AlCr2C (R3m, no. 160) by r²SCAN -> ΔVZP/V_static 0.88 % of volume, equilibrium volume at 300 K 11.40 Å³/atom, mass density at 300 K 5.21 g/cm^3, static bulk modulus 163 GPa, B(0 K) 157 GPa, B(300 K) 154 GPa [measured: AlCr2C (MAX 211): bulk modulus = 166 GPa (anvil cell compression); AlCr2C (P63/mmc): density = 5.21 g/cm³ (ceramic)]